ZrGeSi2O8 (Pm)
functional: rigid-ion Morse (force field)
volume of the conventional unit cell: 116.3 Å³
number of formula units Z: 1

Ti4Nb3Bi (P4/mmm)
functional: DFT (r2SCAN)
volume of the conventional unit cell (8 atoms): 146.7 Å³
volume per atom: 18.34 Å³

copper niobate (P21/c)
functional: DFT (r2SCAN)
volume of the conventional unit cell (Z = 2): 206.6 Å³
volume per atom: 11.48 Å³

CuVO4 (C2/c)
functional: r2SCAN+U
volume of the conventional unit cell (24 atoms): 297.8 Å³

CoAgCu2 (R3m)
functional: PET-OMat-S (machine-learned potential)
volume of the conventional unit cell (hexagonal axes): 158.5 Å³
number of atoms in the cell: 12

Nb3Si5As (C2)
functional: r2SCAN+SOC
volume of the conventional unit cell: 266.8 Å³
number of formula units Z: 2
volume per atom: 14.82 Å³

FeCo2InGa3 (C2/m)
functional: DFT (r2SCAN)
remark: doubtful
volume of the conventional unit cell (14 atoms): 201.5 Å³

Zn2InAl3 (Fmm2)
functional: MACE-MPA-0 (machine-learned potential)
volume of the conventional unit cell: 432.6 Å³
number of formula units Z: 4

BaCm2F8 (C2/m)
functional: DFT (r2SCAN)
volume of the conventional unit cell (22 atoms): 334.4 Å³

TaSiP (P4/nmm)
functional: hybrid DFT (HSE06)
volume of the conventional unit cell (6 atoms): 89.71 Å³

NbFeRhPt (Pmmm)
functional: DFT (r2SCAN)
volume of the conventional unit cell (4 atoms): 58.04 Å³

Zn5S4Te (I-4m2)
functional: DFT-PBE
volume of the conventional unit cell: 436.6 Å³
number of formula units Z: 2